Simulation summary

- LiAlH₄ (space group #65): r²SCANh mean energy to give off all its H2 0.50 eV per molecule, mass that it can give off as H2 10.62 %
- fluorite-type NbH₂ (space group #225): r2SCAN mean energy to give off all its H2 0.81 eV per molecule, mass that it can give off as H2 2.12 %